formula & symmetry & theory & remark & result \\
\hline
BaSb$_{2}$O$_{6}$ & P$\bar{3}$1m & GGA-PBEsol & - & conventional cell volume 143.0 Å³; number of formula units Z 1 \\
MgZn4O5 & R-3m & rigid-ion Morse (force field) & - & conventional cell volume (hexagonal axes) 274.4 Å³; number of atoms in the cell 30; volume per atom 9.146 Å³ \\
HfTi$_{2}$Re & Immm & HSE & - & conventional cell volume (8 atoms) 141.1 Å³ \\
LaAl6 & Pm-3m & LDA & - & conventional cell volume (7 atoms) 209.9 Å³; volume per atom 29.98 Å³ \\
BaFe2HfO6 & R32 & GGA-PBEsol & doubtful & conventional cell volume (hexagonal axes, Z = 3) 333.5 Å³ \\
ordered YSc$_{0.5}$In$_{0.5}$N$_{2}$ & Pmm2 & HSE & - & conventional cell volume 105.8 Å³; number of atoms in the cell 8 \\
rock-salt ScS & Fm$\bar{3}$m & LDA & - & conventional cell volume (Z = 4) 133.2 Å³ \\
Cs$_{2}$CuRhBr$_{6}$ & Fm$\bar{3}$m & r2SCAN+rVV10 & - & conventional cell volume (40 atoms) 1114 Å³; volume per atom 27.85 Å³ \\